Calculated properties

| formula | symmetry | functional | remark | result |
|---|---|---|---|---|
| tetragonal lanthanum magnesium zinc germanide La₂MgZn₃Ge₄ | P4̄m2, No. 115 | DFT-r2SCAN | - | elastic stiffness constant C11 102 GPa; elastic stiffness constant C12 48.1 GPa; elastic stiffness constant C13 57.9 GPa; elastic stiffness constant C33 112 GPa; elastic stiffness constant C44 42.4 GPa; elastic stiffness constant C66 31.6 GPa |
| monoclinic ordered Hg₀.₅Zn₀.₅Se | Cm, No. 8 | r2SCAN+rVV10 | - | elastic stiffness constant C46 6.6 GPa |
| LaPd2In2 | P21/m | DFT-r2SCAN | - | elastic stiffness constant C11 127 GPa; elastic stiffness constant C12 61.2 GPa; elastic stiffness constant C13 84.2 GPa; elastic stiffness constant C22 131 GPa; elastic stiffness constant C23 78.6 GPa; elastic stiffness constant C33 104 GPa |
| orthorhombic lithium nitride LiN | Immm, No. 71 | DFT-r2SCAN | - | elastic stiffness constant C11 113 GPa; elastic stiffness constant C12 10.1 GPa; elastic stiffness constant C13 34.1 GPa; elastic stiffness constant C22 237 GPa; elastic stiffness constant C23 15.0 GPa; elastic stiffness constant C33 177 GPa |
| tetragonal thorium cobalt germanide ThCo₂Ge₂ | I4/mmm, No. 139 | DFT-r2SCAN | - | elastic stiffness constant C11 242 GPa; elastic stiffness constant C12 95.4 GPa; elastic stiffness constant C13 96.9 GPa; elastic stiffness constant C33 225 GPa; elastic stiffness constant C44 79.0 GPa; elastic stiffness constant C66 78.3 GPa |
| monoclinic Sc-Zr compound Sc₃Zr | P2₁/m, No. 11 | DFT-r2SCAN | - | elastic stiffness constant C44 38.9 GPa; elastic stiffness constant C55 41.1 GPa; elastic stiffness constant C66 39.6 GPa; elastic stiffness constant C15 -0.7 GPa; elastic stiffness constant C25 -6.7 GPa; elastic stiffness constant C35 1.0 GPa |
| orthorhombic yttrium iron oxide Y₃FeO₆ | Cmc2₁, No. 36 | r2SCAN+U | - | elastic stiffness constant C11 262 GPa; elastic stiffness constant C12 80.3 GPa; elastic stiffness constant C13 90.1 GPa; elastic stiffness constant C22 246 GPa; elastic stiffness constant C23 88.7 GPa; elastic stiffness constant C33 316 GPa |
| orthorhombic zirconium chromium boride ZrCrB₂ | Amm2, No. 38 | DFT-r2SCAN | - | elastic stiffness constant C44 161 GPa; elastic stiffness constant C55 161 GPa; elastic stiffness constant C66 192 GPa |
| tetragonal CaRh₂GeP | I4mm, No. 107 | DFT-r2SCAN | - | elastic stiffness constant C11 216 GPa; elastic stiffness constant C12 82.7 GPa; elastic stiffness constant C13 87.5 GPa; elastic stiffness constant C33 166 GPa; elastic stiffness constant C44 67.7 GPa; elastic stiffness constant C66 95.3 GPa |
| orthorhombic scandium palladium silicide Sc₂Pd₃Si₂ | Pbam, No. 55 | DFT-r2SCAN | - | elastic stiffness constant C44 87.6 GPa; elastic stiffness constant C55 90.0 GPa; elastic stiffness constant C66 81.4 GPa |
| orthorhombic strontium cobalt rhodium oxide Sr₂CoRhO₅ | Cmc2₁, No. 36 | r2SCAN+U | - | elastic stiffness constant C44 53.7 GPa; elastic stiffness constant C55 62.5 GPa; elastic stiffness constant C66 54.4 GPa |
| B-tantalum pentoxide | - | DFT-r2SCAN | - | elastic stiffness constant C11 325 GPa; elastic stiffness constant C12 97.7 GPa; elastic stiffness constant C13 88.6 GPa; elastic stiffness constant C22 231 GPa; elastic stiffness constant C23 97.1 GPa; elastic stiffness constant C33 219 GPa |
| Ba8ZnGe2 | C2/m | DFT-r2SCAN | - | elastic stiffness constant C11 25.5 GPa; elastic stiffness constant C12 11.4 GPa; elastic stiffness constant C13 9.2 GPa; elastic stiffness constant C22 28.4 GPa; elastic stiffness constant C23 10.2 GPa; elastic stiffness constant C33 24.1 GPa |
| orthorhombic ytterbium dihydride | Pnma, No. 62 | DFT-r2SCAN | - | elastic stiffness constant C11 111 GPa; elastic stiffness constant C12 26.5 GPa; elastic stiffness constant C13 29.0 GPa; elastic stiffness constant C22 119 GPa; elastic stiffness constant C23 35.7 GPa; elastic stiffness constant C33 127 GPa |
| tetragonal Zr-In-Al compound ZrIn₂Al | I4/mmm, No. 139 | DFT-r2SCAN | - | elastic stiffness constant C11 162 GPa; elastic stiffness constant C12 82.9 GPa; elastic stiffness constant C13 45.1 GPa; elastic stiffness constant C33 168 GPa; elastic stiffness constant C44 68.4 GPa; elastic stiffness constant C66 95.5 GPa |
| Mg3Sb2 | C2/m | r2SCAN+rVV10 | - | elastic stiffness constant C44 9.5 GPa; elastic stiffness constant C55 27.4 GPa; elastic stiffness constant C66 18.4 GPa; elastic stiffness constant C15 4.1 GPa; elastic stiffness constant C25 4.3 GPa; elastic stiffness constant C35 0.7 GPa |
| orthorhombic Sr-Au-Zn compound SrAuZn | Pnma, No. 62 | DFT-r2SCAN | - | elastic stiffness constant C11 39.4 GPa; elastic stiffness constant C12 42.9 GPa; elastic stiffness constant C13 34.3 GPa; elastic stiffness constant C22 85.9 GPa; elastic stiffness constant C23 57.5 GPa; elastic stiffness constant C33 70.8 GPa |
| NiAs-type manganese selenide | P6₃/mmc, No. 194 | DFT-r2SCAN | - | elastic stiffness constant C11 115 GPa; elastic stiffness constant C12 49.1 GPa; elastic stiffness constant C13 41.6 GPa; elastic stiffness constant C33 135 GPa; elastic stiffness constant C44 29.0 GPa |
| monoclinic C₁₀H₁₄CrN₂NaO₈ | C2/c, No. 15 | r2SCAN+rVV10 | - | elastic stiffness constant C44 9.2 GPa; elastic stiffness constant C55 17.2 GPa; elastic stiffness constant C66 10.3 GPa; elastic stiffness constant C15 -2.3 GPa; elastic stiffness constant C25 -5.4 GPa; elastic stiffness constant C35 -1.8 GPa |
| tetragonal Co-Al compound Co₈Al | I4/mmm, No. 139 | DFT-r2SCAN | - | elastic stiffness constant C11 365 GPa; elastic stiffness constant C12 63.8 GPa; elastic stiffness constant C13 165 GPa; elastic stiffness constant C33 253 GPa; elastic stiffness constant C44 152 GPa; elastic stiffness constant C66 41.8 GPa |
| SrTeO4 | Pbcn | DFT-r2SCAN | - | elastic stiffness constant C44 40.3 GPa; elastic stiffness constant C55 49.6 GPa; elastic stiffness constant C66 5.8 GPa |
| devitrite (Na₂Ca₃Si₆O₁₆) | - | DFT-r2SCAN | - | elastic stiffness constant C11 175 GPa; elastic stiffness constant C12 43.7 GPa; elastic stiffness constant C13 33.8 GPa; elastic stiffness constant C22 146 GPa; elastic stiffness constant C23 44.7 GPa; elastic stiffness constant C33 108 GPa |
| tetragonal Sr₄Mn₃O₈Cl₂ | I4/mmm, No. 139 | r2SCAN+U | - | elastic stiffness constant C11 224 GPa; elastic stiffness constant C12 87.8 GPa; elastic stiffness constant C13 36.7 GPa; elastic stiffness constant C33 62.5 GPa; elastic stiffness constant C44 48.8 GPa; elastic stiffness constant C66 102 GPa |
| LaAlO3 | P-1 | DFT-r2SCAN | - | elastic stiffness constant C45 4.0 GPa; elastic stiffness constant C46 3.7 GPa; elastic stiffness constant C56 -7.6 GPa |
| trigonal lanthanum bismuth sulfide La₃BiS₂ | P3̄m1, No. 164 | r2SCAN+rVV10 | - | elastic stiffness constant C11 122 GPa; elastic stiffness constant C12 40.5 GPa; elastic stiffness constant C13 56.7 GPa; elastic stiffness constant C33 104 GPa; elastic stiffness constant C44 59.8 GPa; elastic stiffness constant C14 24.7 GPa |
| triclinic C₁₂H₁₂N₁₀O₁₀S₂Zn | P1̄, No. 2 | r2SCAN+rVV10 | - | elastic stiffness constant C44 11.4 GPa; elastic stiffness constant C55 9.5 GPa; elastic stiffness constant C66 9.6 GPa; elastic stiffness constant C14 1.6 GPa; elastic stiffness constant C15 -3.1 GPa; elastic stiffness constant C16 -0.2 GPa |
| orthorhombic Y-Co-Al compound YCo₂Al₁₀ | Cmcm, No. 63 | DFT-r2SCAN | - | elastic stiffness constant C11 220 GPa; elastic stiffness constant C12 68.2 GPa; elastic stiffness constant C13 71.6 GPa; elastic stiffness constant C22 228 GPa; elastic stiffness constant C23 59.2 GPa; elastic stiffness constant C33 205 GPa |
| monoclinic potassium rhenium oxide K₅ReO₆ | C2/m, No. 12 | DFT-r2SCAN | - | elastic stiffness constant C44 12.7 GPa; elastic stiffness constant C55 31.2 GPa; elastic stiffness constant C66 25.2 GPa; elastic stiffness constant C15 10.1 GPa; elastic stiffness constant C25 -3.0 GPa; elastic stiffness constant C35 1.7 GPa |
| Ti3C2N | Immm | DFT-r2SCAN | - | elastic stiffness constant C44 214 GPa; elastic stiffness constant C55 213 GPa; elastic stiffness constant C66 214 GPa |
| YHf4Ir5 | P4/mmm | DFT-r2SCAN | elastically unstable | elastic stiffness constant C11 152 GPa; elastic stiffness constant C12 228 GPa; elastic stiffness constant C13 144 GPa; elastic stiffness constant C33 313 GPa; elastic stiffness constant C44 48.5 GPa; elastic stiffness constant C66 74.8 GPa |
| cubic Ca-Y-Zn-Al compound CaYZnAl | F4̄3m, No. 216 | DFT-r2SCAN | - | elastic stiffness constant C11 80.2 GPa; elastic stiffness constant C12 37.4 GPa; elastic stiffness constant C44 50.7 GPa |
| triclinic lanthanum copper tungsten oxide LaCuW₂O₈ | P1̄, No. 2 | DFT-r2SCAN | - | elastic stiffness constant C24 2.7 GPa; elastic stiffness constant C25 7.9 GPa; elastic stiffness constant C26 -34.8 GPa; elastic stiffness constant C34 6.8 GPa; elastic stiffness constant C35 -13.8 GPa; elastic stiffness constant C36 -17.6 GPa |